Cu₂Al₃ (space group P3̄m1)
functional: DFT-r2SCAN
atomic volume: 14 Å³ per atom

GdH2Br (space group R-3m)
functional: r²SCAN+rVV10
net spin moment: 0.0 μB per atom

amorphous N36C35Si29 at 2.783 g/cm³
functional: r²SCAN+rVV10
remark: a learned potential made the glass; this method failed its lab check; its conductivities tend to be low
AF thermal conductivity at 600 K: 1.67 W/mK

TcCd₁₁As₂₄ (space group C222)
functional: DFT-HSE06
calculated band gap: 0.2 eV

KCdCl₂F (space group P2₁/m)
functional: r²SCAN+rVV10
energy above the convex hull: 43 meV per atom
E_coh: 3.24 eV per atom
ρ_calc: 3.49 g/cm³

ZrCuSiAs-type LaZnAsO, Hg_Zn center, 1-in-8 replacement
functional: SCAN+rVV10
remark: doubtful: it includes the strain energy of another functional's geometry
substitution energy: 0.9 eV

RaSr₃Ti₄O₁₂ (space group P4/mmm)
functional: DFT-r2SCAN
energy above the convex hull: 11 meV per atom
E_coh: 6.39 eV per atom
ρ_calc: 5.90 g/cm³
formation energy E_f calculated with spin–orbit coupling (SOC): -3.402 eV per atom

Sr4AlTaO8 (space group Cmmm)
functional: DFT-r2SCAN
ratio of bulk modulus to shear modulus: 1.72
longitudinal speed of sound: 6.38 km/s
shear-wave speed c_s: 3.65 km/s
mean sound velocity v_m: 4.06 km/s
Debye temp.: 507 K
κ_min: 1.3 W/mK

CaLaPd2As2 (space group P-3m1)
functional: DFT-r2SCAN
single-crystal elastic constant C11: 173 GPa
single-crystal elastic constant C12: 101 GPa
single-crystal elastic constant C13: 39.8 GPa
single-crystal elastic constant C33: 108 GPa
single-crystal elastic constant C44: 32.5 GPa
single-crystal elastic constant C14: -7.8 GPa

CoInTeO6 (space group P312)
functional: r²SCAN+U
bulk modulus B_0: 185 GPa

Na₂YbCl₄ (space group I4/mmm)
functional: PET-OMat-S (machine-learned potential)
lowest Γ-point phonon frequency excluding acoustic modes (imaginary reported as negative): -62.29 1/cm

YAlTe3 (space group Ama2)
functional: r²SCAN+rVV10
layer exfoliation energy: 9.7 meV/Å²
energy of exfoliation: 29 meV per atom
E_exf (lower-energy stacking): 14.4 meV/Å²
ionisation energy I of the free-standing layer: 5.70 eV

Fm-3m VN(100) on Fm-3m TiC(100)
functional: r²SCAN+rVV10
ideal work of separation (W_sep): 1.31 J m⁻²
shortest nearest-neighbor distance across the interface: 1.90 angstrom
work function difference (VN minus TiC): -0.854 eV

ZnS₂ (zinc disulfide) (space group Pa3̄), r²SCAN-relaxed geometry
functional: QSGW
calculated band gap: 3.2 eV
lab value: band gap = 2.7 eV

CeMg₂Si₂ (space group P4/mmm)
functional: DFT-r2SCAN
ΔH_f: -0.5 eV per atom

IrGe (space group Pnma), (011) surface
functional: DFT-r2SCAN
workfunction: 4.7 eV